Computed values

Formula & Symmetry & Method & Unit cell volume (Z = 2) [Å³] & Volume per atom [Å³] \\
\hline
NaCO2Br & C2/m & r2SCAN meta-GGA & 208.2 & 20.82 \\